Simulation summary

* Pr2Mn3CoGe4 (P-4m2), double counting: fixed, kelvin: 600: r²SCAN+DMFT at 600 K with a fixed double counting, paramagnetic (remark: 4f levels left out; 4f moments left out) paramagnetic DMFT band gap 0.0 eV, largest PM-state long-lived site magnetic moment along one axis calculated with DMFT 3.23 Bohr magnetons, largest DMFT instantaneous on-site magnetic moment (z component) 3.47 Bohr magnetons